Q: What does r2SCAN+rVV10 give for PtSn2 (110) on HgCdTe2 (100) [zincblende (110)]?
A: The shortest distance across is 2.76 Å and the interface dipole is -0.10 eV.

Task: estimate the r²SCAN result for Ba2RhNbO6 [P63/mmc].
Answer: highest phonon frequency 811 cm-1, mean phonon frequency 319 cm-1, Debye temperature of the mean phonon frequency 612 K, widest phonon gap 34 cm-1, zero point energy 59.3 meV/atom and isochoric specific heat at 298 K 0.352 J/(g K)

Q: What does r2SCAN+U give for Ag3Ni(PO4)2 [C2/m] (remark: has imaginary modes)?
A: The most imaginary phonon frequency is -31 cm-1.

Task: estimate the r2SCAN+rVV10 result for Sn4SbTe3 [I4/mmm].
Answer: bulk modulus 49 GPa

Q: What does SevenNet-l3i5 (machine-learned potential) give for Na2HfO3 [C2/c]?
A: The shear modulus (Hill average) is 27.59 GPa, the Young's modulus (Hill average) is 71.36 GPa, the Poisson's ratio (Hill average) is 0.293, the longitudinal speed of sound in a polycrystal is 4.362 km/s, the transverse speed of sound in a polycrystal is 2.358 km/s and the elastic Debye temperature is 316.3 K.

Task: estimate the r²SCAN result for Ni2FeGe [P21/m].
Answer: calculated band gap 0.00 eV

Q: What does HSE give for C_O–V_O in bixbyite In2O3 [Ia-3] (remark: the host may rearrange around C_O–v_O(+4))?
A: The metastable transition level above valence band (+5/+4) is 1.36 eV, the metastable transition level below conduction band (+5/+4) is 1.24 eV, the metastable transition level above valence band (+4/+3) is 2.49 eV and the metastable transition level below conduction band (+4/+3) is 0.11 eV.

Q: What does r2SCAN+D3(BJ)-ATM give for MgB2C2 [Pnnm]?
A: The static dielectric constant is 11.8.